DFT results

At the r2SCAN meta-GGA level, the 193Ir Mössbauer resonance in lanthanum yttrium iridium germanide (LaYIrGe2) (C2/m, No. 12) shows an isomer shift at Ir nuclei with respect to a metallic Ir absorber of 0.79 mm/s.